Calculated properties

Task: estimate the r²SCAN on a learned potential's paths result for Ba migration by the interstitial mechanism in Ba4Zr3TiO12 in I4mm (charge: 2, path: the easiest).
Answer: diffusion energy barrier 0.11 eV

Q: What does HSE give for $\mathrm{Fe_{i}}$ diffusion in orthorhombic yttrium fluoride (neutral, unpaired electrons: 2) (remark: The lowest form's or the saddle's largest moves, in the smaller cell and then in HSE06, add up to over 0.8 Å, so HSE06's value is less sure; this method missed its lab check)?
A: The activation energy for migration along [0 1 0] is 0.26 eV.

Q: What does RPA+ on r²SCAN's orbitals give for vacancy-mediated Ge diffusion on the Si sublattice in silicon (neutral) (remark: r2SCAN's gap at that k-point is only 0.50 eV in one structure, and the RPA is unsure at small gaps; this method missed its lab check)?
A: The migration energy for three-dimensional diffusion is 0.57 eV.

Task: estimate the CCSD(T) embedded in RPA+ result for $\mathrm{K_{i}}$ diffusion in 4H-silicon carbide (+1 charge state) (remark: r2SCAN's barrier changed by -0.42 eV from the smaller supercell to the larger, so it may not be converged in the cell's size; At the highest saddle the closed shell isn't the lowest electronic state; r2SCAN's value in the smaller cell, where this and the later corrections are taken, differs from the larger cell's by 0.43 eV; The region's orbitals weren't clearly set apart from the rest in both structures, so the two regions may not be alike; this method missed its lab check).
Answer: E$_{m}$ in the (0 0 1) plane 2.01 eV

Q: What does RPA+ on r²SCAN's orbitals give for $\mathrm{B_{i}}$ diffusion in tetragonal strontium titanate (+3 charge state) (remark: this method missed its lab check)?
A: The migration energy for three-dimensional diffusion is 1.87 eV.

Q: What does HSE give for vacancy-mediated O diffusion on the Se sublattice in bulk 2H-tungsten diselenide in P6$_{3}$/mmc (neutral)?
A: The E$_{m}$ in the (0 0 1) plane is 3.55 eV and the highest saddle-point energy for solute jumps is 3.55 eV.

Q: What does RPA+ on HSE06's orbitals give for $\mathrm{He_{i}}$ diffusion in germanium (neutral)?
A: The migration energy for three-dimensional diffusion is 0.62 eV.

Task: estimate the r²SCAN result for $\mathrm{Zn_{i}}$ diffusion in aluminum arsenide (neutral).
Answer: migration barrier in all three dimensions 1.04 eV

Task: estimate the HSE result for $\mathrm{Ga_{i}}$ diffusion in magnesium oxide (+1 charge state).
Answer: migration barrier in all three dimensions 1.32 eV

Task: estimate the RPA+ on r²SCAN's orbitals result for $\mathrm{Ar_{i}}$ diffusion in β-gallium oxide (neutral) (remark: this method missed its lab check).
Answer: activation energy for migration along [0 1 0] 0.33 eV

Q: What does r²SCAN on a learned potential's paths give for $\mathrm{Al_{i}}$ diffusion in hexagonal scandium trialuminide in P6$_{3}$/mmc (path: the easiest)?
A: The diffusion energy barrier is 0.05 eV.

Task: estimate the CCSD(T) embedded in RPA+ result for $\mathrm{Co_{i}}$ diffusion in bixbyite indium oxide (+2 charge state, unpaired electrons: 3) (remark: this method missed its lab check).
Answer: migration energy for three-dimensional diffusion 0.87 eV

Q: What does HSE give for $\mathrm{Ta_{i}}$ diffusion in gallium nitride (+2 charge state, unpaired electrons: 1)?
A: The E$_{m}$ in the (0 0 1) plane is 1.22 eV.

Task: estimate the r²SCAN result for $\mathrm{Mg_{i}}$ diffusion in rutile titanium dioxide in P4$_{2}$/mnm (+2 charge state).
Answer: migration barrier E$_{m}$ in the [0 0 1] direction 0.38 eV and upper bound for the barrier height of long-range 3-D migration 0.79 eV

Q: What does RPA+ on r²SCAN's orbitals give for W migration by the vacancy mechanism in HfO2 (monoclinic, on Hf's site, paired with a vacancy of Hf, charge -2) (remark: The r2SCAN search in the smaller supercell gave a path whose top lies 0.2 eV above this path's highest saddle in that same cell; this method missed its lab check)?
A: The activation energy for migration along [0 0 1] is 3.47 eV.

Task: estimate the HSE06 on a learned potential's paths result for La vacancy ($\mathrm{V_{La}}$) diffusion in trigonal CoLaTeO$_{6}$ in P312 (ion charge: 3, path: the easiest).
Answer: diffusion energy barrier 2.55 eV